Calculated properties

According to DFT-r2SCAN, In2PtPd6 (Fmmm) has an avg. Im ε_inter for λ from 800 to 2500 nm of 33.
At the r2SCAN+rVV10 level, Nb2RhTe6 (C2/m) shows an avg. Im ε_inter for λ from 800 to 2500 nm of 24.
According to DFT-r2SCAN, OsU2C2 (I4/mmm) has an avg. Im ε_inter for λ from 800 to 2500 nm of 46.
At the DFT-r2SCAN level, GaAc (Cmcm) shows an avg. Im ε_inter for λ from 800 to 2500 nm of 34.
At the DFT-r2SCAN level, Ga3Co4Ti (I4/mmm) shows an avg. Im ε_inter for λ from 800 to 2500 nm of 17.
At the DFT-r2SCAN level, Al4Zn3Sr2Si (P-4m2) shows an avg. Im ε_inter for λ from 800 to 2500 nm of 31.
According to DFT-r2SCAN, MnB (I41/amd) has an avg. Im ε_inter for λ from 800 to 2500 nm of 35.
At the r2SCAN+rVV10 level, TiTe2 (P63mc) shows an avg. Im ε_inter for λ from 800 to 2500 nm of 20.